DFT results

perturbation theory (r²SCAN) predicts that Cu4MgNb2Te8 (space group P-4m2) has an ion-clamped dielectric constant passed to AMSET of 7.9.

r²SCAN with spin–orbit coupling predicts that holes in 6H-CdI2 (space group P-3m1) has a Seebeck coefficient α for a doping density of 1e+18/cm³ at 600 K of 703 uV/K, a Seebeck coefficient α for a doping density of 1e+19/cm³ at 600 K of 505 uV/K, a Seebeck coefficient α for a doping density of 1e+20/cm³ at 600 K of 317 uV/K and a Seebeck coefficient α for a doping density of 1e+21/cm³ at 600 K of 157 uV/K.